Calculated properties

TaPt9Cu2 (P4/mmm, no. 123), Nb substituting for Ta, 1-in-4 replacement | PET-OMAD-S (machine-learned potential) | substitution energy: 0.30 eV
C12H8O4 (C2/c) | r2SCAN+rVV10 | hole mass (at 17° from a): 0.83 m_e | hole mass (at 17° from the normal to the ab plane): 1.2 m_e
SrAl2O4 (P21), Li on Sr's site, site 2a at 0.2 0 0.03, in the growth that favours it most | r2SCAN with HSE06 band edges (remark: further charges may be stable) | formation energy with Fermi level at valence band top (charge 0): 2.40 eV | formation energy with Fermi level at valence band top (charge -1): 4.08 eV
Cr2SbO6 (P4_2/mnm, no. 136) | r²SCAN | shear modulus: 117 GPa | Young's modulus: 301 GPa
Ga3VO7 (R3m, no. 160) | HSE | calculated least direct gap: 5.02 eV | calculated band gap with spin-orbit coupling: 4.99 eV
Sr2CoO4 (C2/m, no. 12) | r2SCAN+U | volume: 13.1 Å³ per atom
SrEuAl3O7 (Cmm2, no. 35) | r²SCAN | effective density of valence states at 300 K: 7.5e+20 per cm³ | distance to the next valence band of its spin: 0.00 eV | distance to the valence top of the other spin: 0.30 eV
Rb2CeMnO4 (P2/m, no. 10) | r2SCAN+U | elastic constant (C11): 136 GPa | elastic constant (C12): 70.8 GPa | elastic constant (C13): 38.4 GPa | elastic constant (C22): 148 GPa | elastic constant (C23): 41.8 GPa | elastic constant (C33): 154 GPa